First-principles data

PET-OMat-S (machine-learned potential) predicts that Mo2PtCu (P4mm, tetragonal) has a lowest optical-branch frequency at the BZ center (negative for an imaginary mode) of -44.64 cm⁻¹.

r²SCAN, Reuss's bound at 300 K gives Zn5I2O12 (zinc orthoperiodate) (R-3, rhombohedral) a r2SCAN-calculated K_Reuss at room temperature of 127.5 GPa.

PET-MAD-S 1.6 (machine-learned potential) gives ordered PbGe0.75Sn0.25 (R3m, rhombohedral) a lowest optical-branch frequency at the BZ center (negative for an imaginary mode) of 20.86 cm⁻¹.

PET-OMAD-S (machine-learned potential) gives AgCuAl2 (Fm-3m, cubic) (remark: without LO-TO splitting) a highest phonon wavenumber at q = 0 (without LO–TO splitting) of 236 cm⁻¹.